Calculations on MnNbPdSe4 [Cm] with r2SCAN meta-GGA yield a manganese electric field gradient (V_zz) of -2.51 ×10²¹ V/m², an asymmetry parameter η of the Mn EFG tensor of 0.67, a magnitude of e²qQ/h at the Mn site of 20.0 MHz, a highest Mn NQR frequency of 5.60 MHz, a niobium electric field gradient (V_zz) of 7.52 ×10²¹ V/m² and an asymmetry parameter η of the Nb EFG tensor of 0.73.
Calculations on NiRhGe2 [Pmn21] with r2SCAN meta-GGA yield a nickel electric field gradient (V_zz) of 1.37 ×10²¹ V/m², an asymmetry parameter η of the Ni EFG tensor of 0.22, a magnitude of e²qQ/h at the Ni site of 5.37 MHz, a highest Ni NQR frequency of 2.70 MHz, a rhodium electric field gradient (V_zz) of 3.93 ×10²¹ V/m² and an asymmetry parameter η of the Rh EFG tensor of 0.64.
Calculations on Pd13S2 [P-1] with r2SCAN meta-GGA yield a sulfur electric field gradient (V_zz) of -1.42 ×10²¹ V/m², an asymmetry parameter η of the S EFG tensor of 0.19, a magnitude of e²qQ/h at the S site of 2.38 MHz and a highest S NQR frequency of 1.20 MHz.
Calculations on Rb2MgHF3 [Immm] with r2SCAN meta-GGA yield a rubidium electric field gradient (V_zz) of 0.38 ×10²¹ V/m², an asymmetry parameter η of the Rb EFG tensor of 0.30, a magnitude of e²qQ/h at the Rb site of 1.24 MHz, a highest Rb NQR frequency of 0.629 MHz, a magnesium electric field gradient (V_zz) of -0.95 ×10²¹ V/m² and an asymmetry parameter η of the Mg EFG tensor of 0.36.
With r2SCAN meta-GGA, we obtain for Ca3Y [P-6m2] an yttrium electric field gradient (V_zz) of -0.13 ×10²¹ V/m² and an asymmetry parameter η of the Y EFG tensor of 0.00.
Calculations on YNiGa3Al [Cmcm] with r2SCAN meta-GGA yield an yttrium electric field gradient (V_zz) of 3.74 ×10²¹ V/m², an asymmetry parameter η of the Y EFG tensor of 0.17, a nickel electric field gradient (V_zz) of -2.35 ×10²¹ V/m², an asymmetry parameter η of the Ni EFG tensor of 0.09, a magnitude of e²qQ/h at the Ni site of 9.21 MHz and a highest Ni NQR frequency of 4.61 MHz.
With r2SCAN meta-GGA, we obtain for YCo6Sn6 [Immm] an yttrium electric field gradient (V_zz) of -2.63 ×10²¹ V/m² and an asymmetry parameter η of the Y EFG tensor of 0.44.
Calculations on Mg2InSn [P4/mmm] with r2SCAN meta-GGA yield a magnesium electric field gradient (V_zz) of 0.04 ×10²¹ V/m², an asymmetry parameter η of the Mg EFG tensor of 0.50, a magnitude of e²qQ/h at the Mg site of 0.206 MHz, a highest Mg NQR frequency of 0.059 MHz, an indium electric field gradient (V_zz) of -5.53 ×10²¹ V/m² and an asymmetry parameter η of the In EFG tensor of 0.00.
Calculations on Pt2AgIn2 [P4/mbm] with r2SCAN meta-GGA yield a silver electric field gradient (V_zz) of 10.0 ×10²¹ V/m², an asymmetry parameter η of the Ag EFG tensor of 0.00, an indium electric field gradient (V_zz) of 11.3 ×10²¹ V/m², an asymmetry parameter η of the In EFG tensor of 0.80, a magnitude of e²qQ/h at the In site of 211 MHz and a highest In NQR frequency of 33.2 MHz.
With r2SCAN meta-GGA, we obtain for AcH3F6 [R3m] an actinium electric field gradient (V_zz) of -19.6 ×10²¹ V/m², an asymmetry parameter η of the Ac EFG tensor of 0.00, a hydrogen electric field gradient (V_zz) of 1.53 ×10²¹ V/m², an asymmetry parameter η of the H EFG tensor of 0.05, a magnitude of e²qQ/h at the H site of 0.106 MHz and a highest H NQR frequency of 0.081 MHz.
With r²SCAN+U, we obtain for ZnUF6 [C2/m] a zinc electric field gradient (V_zz) of 0.133 ×10²¹ V/m², an asymmetry parameter η of the Zn EFG tensor of 0.07, a magnitude of e²qQ/h at the Zn site of 0.393 MHz and a highest Zn NQR frequency of 0.118 MHz.
Calculations on Zr2Ir3Ge [R-3m] with r2SCAN meta-GGA yield a zirconium electric field gradient (V_zz) of 1.56 ×10²¹ V/m², an asymmetry parameter η of the Zr EFG tensor of 0.00, a magnitude of e²qQ/h at the Zr site of 6.65 MHz, a highest Zr NQR frequency of 1.99 MHz, a germanium electric field gradient (V_zz) of -4.61 ×10²¹ V/m² and an asymmetry parameter η of the Ge EFG tensor of 0.00.
With r2SCAN meta-GGA, we obtain for Na3RhPu3S8 [R-3m] a sodium electric field gradient (V_zz) of -0.39 ×10²¹ V/m², an asymmetry parameter η of the Na EFG tensor of 0.70, a magnitude of e²qQ/h at the Na site of 0.980 MHz, a highest Na NQR frequency of 0.529 MHz, a rhodium electric field gradient (V_zz) of -3.84 ×10²¹ V/m² and an asymmetry parameter η of the Rh EFG tensor of 0.00.
Calculations on CsDySiS4 [P212121] with r²SCAN+rVV10 yield a cesium electric field gradient (V_zz) of 6.95 ×10²¹ V/m², an asymmetry parameter η of the Cs EFG tensor of 0.29, a magnitude of e²qQ/h at the Cs site of 0.576 MHz, a highest Cs NQR frequency of 0.122 MHz, a silicon electric field gradient (V_zz) of -1.14 ×10²¹ V/m² and an asymmetry parameter η of the Si EFG tensor of 0.59.
With r²SCAN+rVV10, we obtain for ordered Na0.5Li0.5TlTe [Ibam] a sodium electric field gradient (V_zz) of -0.31 ×10²¹ V/m², an asymmetry parameter η of the Na EFG tensor of 0.40, a magnitude of e²qQ/h at the Na site of 0.771 MHz, a highest Na NQR frequency of 0.396 MHz, a lithium electric field gradient (V_zz) of -0.017 ×10²¹ V/m² and an asymmetry parameter η of the Li EFG tensor of 0.99.
With r2SCAN meta-GGA, we obtain for SrGaAtO6 [P-31c] a strontium electric field gradient (V_zz) of -4.18 ×10²¹ V/m², an asymmetry parameter η of the Sr EFG tensor of 0.00, a magnitude of e²qQ/h at the Sr site of 30.8 MHz, a highest Sr NQR frequency of 5.14 MHz, a gallium electric field gradient (V_zz) of 1.23 ×10²¹ V/m² and an asymmetry parameter η of the Ga EFG tensor of 0.00.
Calculations on hafnium diphosphide [P4/nmm] with r2SCAN meta-GGA yield a hafnium electric field gradient (V_zz) of 2.69 ×10²¹ V/m², an asymmetry parameter η of the Hf EFG tensor of 0.00, a magnitude of e²qQ/h at the Hf site of 219 MHz and a highest Hf NQR frequency of 46.9 MHz.
With r²SCAN+rVV10, we obtain for C14H16N2O2S4 [P21/c] an oxygen electric field gradient (V_zz) of -17.2 ×10²¹ V/m², an asymmetry parameter η of the O EFG tensor of 0.18, a magnitude of e²qQ/h at the O site of 10.7 MHz, a highest O NQR frequency of 3.18 MHz, a nitrogen electric field gradient (V_zz) of -5.09 ×10²¹ V/m² and an asymmetry parameter η of the N EFG tensor of 0.35.
With r2SCAN meta-GGA, we obtain for Mg2Ag6Zn [P42/mnm] a magnesium electric field gradient (V_zz) of -0.10 ×10²¹ V/m², an asymmetry parameter η of the Mg EFG tensor of 0.78, a magnitude of e²qQ/h at the Mg site of 0.476 MHz, a highest Mg NQR frequency of 0.131 MHz, a zinc electric field gradient (V_zz) of 1.56 ×10²¹ V/m² and an asymmetry parameter η of the Zn EFG tensor of 0.14.
With r2SCAN meta-GGA, we obtain for Ca3Rh4P4 [I-43m] a calcium electric field gradient (V_zz) of -6.23 ×10²¹ V/m², an asymmetry parameter η of the Ca EFG tensor of 0.00, a magnitude of e²qQ/h at the Ca site of 6.14 MHz, a highest Ca NQR frequency of 1.32 MHz, a rhodium electric field gradient (V_zz) of 1.03 ×10²¹ V/m² and an asymmetry parameter η of the Rh EFG tensor of 0.00.
Calculations on ScIr4Zn8 [I4/mmm] with r2SCAN meta-GGA yield a scandium electric field gradient (V_zz) of 2.74 ×10²¹ V/m², an asymmetry parameter η of the Sc EFG tensor of 0.00, a magnitude of e²qQ/h at the Sc site of 14.6 MHz and a highest Sc NQR frequency of 3.12 MHz.
Calculations on FeNb2S4 [P-3m1] with r²SCAN+rVV10 yield a niobium electric field gradient (V_zz) of -1.85 ×10²¹ V/m², an asymmetry parameter η of the Nb EFG tensor of 0.00, a magnitude of e²qQ/h at the Nb site of 14.3 MHz and a highest Nb NQR frequency of 2.38 MHz.
Calculations on Ag4InAl2 [P3m1] with r2SCAN meta-GGA yield an indium electric field gradient (V_zz) of -2.22 ×10²¹ V/m², an asymmetry parameter η of the In EFG tensor of 0.14, a magnitude of e²qQ/h at the In site of 41.4 MHz and a highest In NQR frequency of 6.90 MHz.
Calculations on C24H20Cl2CuN4O4 [P-1] with r²SCAN+rVV10 yield a copper electric field gradient (V_zz) of -8.87 ×10²¹ V/m², an asymmetry parameter η of the Cu EFG tensor of 0.48, a magnitude of e²qQ/h at the Cu site of 47.2 MHz, a highest Cu NQR frequency of 24.5 MHz, a chlorine electric field gradient (V_zz) of 2.35 ×10²¹ V/m² and an asymmetry parameter η of the Cl EFG tensor of 1.